DFT results

Q: What does PBEsol give for IrPt₂Rh (space group P3m1, #156) (lattice fixed to that of IrRhAl₂)?
A: The mean nearest-neighbour distance is 2.621 angstrom and the mean radius of the first coordination shell around the platinum site is 2.728 angstrom.

Task: estimate the PBE+D3(BJ) result for a nanosheet of zirconium pentatelluride (space group Cmcm, #63) (thickness of 2 layers).
Answer: mean nearest-neighbour distance 2.903 angstrom, geometric thickness (center to center of the outermost atoms) 12.45 angstrom and average interlayer distance d 7.176 angstrom

Task: estimate the PBEsol result for the (110) surface of tetragonal SiS2 (space group I-42d) (9.7 Å film).
Answer: mean nearest-neighbour distance 2.085 angstrom, distance between the top and bottom atomic planes of the slab 9.335 angstrom and shortest interatomic distance 1.947 angstrom

Q: What does PBEsol give for HfNbC2 (space group I41/amd) (on the lattice of HfZrC2)?
A: The mean nearest-neighbour distance is 2.312 angstrom and the Nb-site bond length averaged over the 6 nearest neighbours is 2.316 angstrom.

Q: What does PBEsol give for AgAuInSn (space group P3m1, #156) (lattice fixed to that of InAuPdSn)?
A: The mean nearest-neighbour distance is 2.751 angstrom and the Ag-site bond length averaged over the 8 nearest neighbours is 2.779 angstrom.

Task: estimate the PBE result for a nanosheet of Ge₄S₃Te.
Answer: mean nearest-neighbour distance 2.471 angstrom, geometric thickness (center to center of the outermost atoms) 2.841 angstrom, cell parameter a 7.644 angstrom, length of lattice vector b 9.050 angstrom, average distance between S and its 3 nearest neighbours 2.464 angstrom and average distance between Te and its 3 nearest neighbours 2.815 angstrom

Task: estimate the PBEsol result for lutetium dicarbide (space group I4/mmm, #139) (lattice fixed to that of YC₂).
Answer: mean nearest-neighbour distance 1.681 angstrom and Lu-site bond length averaged over the 10 nearest neighbours 2.600 angstrom

Q: What does PBE give for gadolinium indate (space group C2/m, #12) (lattice fixed to that of GdGaO₃)?
A: The mean nearest-neighbour distance is 2.110 angstrom and the In-site bond length averaged over the 4 nearest neighbours is 2.121 angstrom.

Q: What does PBEsol give for N₄TaTiZr₂ (space group P4/mmm, #123) (lattice fixed to that of HfZr₂TiN₄)?
A: The mean nearest-neighbour distance is 2.236 angstrom and the Ta-site bond length averaged over the 6 nearest neighbours is 2.236 angstrom.

Q: What does PBE+D3(BJ) give for a nanosheet of HfSTe (space group P3m1, #156) (1-layer slab)?
A: The mean nearest-neighbour distance is 2.655 angstrom, the geometric thickness (center to center of the outermost atoms) is 3.224 angstrom and the cell parameter a is 3.759 angstrom.

Q: What does r2SCAN+D3(BJ) give for a nanosheet of AsGa₂I (space group Cm, #8) (thickness of 2 layers)?
A: The mean nearest-neighbour distance is 2.526 angstrom, the geometric thickness (center to center of the outermost atoms) is 13.37 angstrom and the average interlayer distance d is 7.591 angstrom.

Q: What does PBEsol give for KLiSe (space group P4/nmm, #129) ((110) biaxial strain, ε∥ = +1.5%, ε⊥ = 0)?
A: The mean nearest-neighbour distance is 2.876 angstrom, the shortest bond length from K to its first coordination sphere is 3.324 angstrom and the longest K bond length in the first coordination shell is 3.418 angstrom.